When D019 WIr3 is calculated with DFT-r2SCAN, the cell volume V is 115.5 Å³ and the number of formula units Z is 2.
When K3TmV2O8 (P-3m1) is calculated with DFT-r2SCAN, the unit cell volume (Z = 1) is 223.7 Å³.
We ran DFT-HSE06 on tetragonal pentatungsten trisilicide (I4/mcm) and found that its unit cell volume (32 atoms) is 454.5 Å³.
We ran DFT-HSE06 on orthorhombic CsAlSb4 (Pnma) and found that its unit cell volume is 875.0 Å³ and its number of formula units Z is 4.